First-principles data

[SCAN+rVV10] AtBr3 (space group No. 36): volume of the unit cell (16 atoms) = 559.2 Å³
[DFT (PBEsol)] Ba2AuO2Cl (space group No. 166): unit cell volume (hexagonal axes) = 453.1 Å³, number of formula units Z = 3
[PET-OMat-S (machine-learned potential)] RuNiSi4 (space group C2/m): unit cell volume (Z = 4) = 335.7 Å³, volume per atom = 13.99 Å³
[r2SCAN meta-GGA] U6Ni3Cu3Sb8 (space group No. 5): conventional cell volume (Z = 2) = 876.4 Å³
[r2SCAN meta-GGA] AgCdGaTe3 (space group Cm): volume of the conventional unit cell = 387.2 Å³, number of atoms in the cell = 12
[DFT (PBE)] Rb2ZrF6 (space group P-3m1): unit cell volume (9 atoms) = 166.7 Å³, volume per atom = 18.53 Å³
[r2SCAN meta-GGA] Ca3SbCl3 (space group No. 221): conventional cell volume = 210.6 Å³, number of atoms in the cell = 7, volume per atom = 30.08 Å³
[rVV10] GeSc4Te7 (space group No. 164): unit cell volume = 363.7 Å³, number of atoms in the cell = 12
[r2SCAN meta-GGA] NaLi3Te2 (space group No. 31): cell volume = 277.0 Å³, number of formula units Z = 2
[DFT (PBE)] GeSi3 (space group P-4m2): unit-cell volume = 84.81 Å³, number of formula units Z = 1, volume per atom = 21.20 Å³
[r2SCAN-L] Co2N (space group No. 60): cell volume V = 108.3 Å³, number of formula units Z = 4
[HSE06 hybrid DFT] InGa3N4 (space group No. 8): cell volume = 197.4 Å³, number of formula units Z = 2
[r2SCAN+rVV10] MgPtMoO6 (space group P-1): unit-cell volume (Z = 8) = 769.7 Å³
[r2SCAN+rVV10] AgMn2AlTe4 (space group No. 121): conventional cell volume = 487.7 Å³, number of formula units Z = 2
[rigid-ion Morse (force field)] BaCaSn2O6 (space group No. 44): volume of the unit cell = 267.2 Å³, number of formula units Z = 2
[rVV10] beta-Ge3N4 (space group No. 176): cell volume V = 181.2 Å³, number of formula units Z = 2, volume per atom = 12.94 Å³
[PET-OMAD-S (machine-learned potential)] W3Al (space group No. 223): cell volume = 121.7 Å³, number of atoms in the cell = 8
[r2SCAN+rVV10] Ca5Cu2Ga2As4S2 (space group No. 166): cell volume V (hexagonal axes) = 972.4 Å³, number of formula units Z = 3
[MACE-MPA-0 (machine-learned potential)] LaYPdZn (space group Amm2): unit-cell volume = 199.8 Å³, number of atoms in the cell = 8
[HISS] TaTi2SiC4 (space group No. 156): unit cell volume = 99.70 Å³, number of atoms in the cell = 8
[SevenNet-l3i5 (machine-learned potential)] RbMgCsF4 (space group No. 107): unit-cell volume (Z = 2) = 257.8 Å³
[r2SCAN meta-GGA] HoCdRhO4 (space group No. 74): volume of the conventional unit cell = 376.0 Å³, number of formula units Z = 4, volume per atom = 13.43 Å³
[HISS] CuGa2AsTe2 (space group I-4m2): conventional cell volume = 306.3 Å³, number of atoms in the cell = 12
[rev-vdW-DF2] BaLaC12 (space group No. 123): unit cell volume = 209.0 Å³, number of atoms in the cell = 14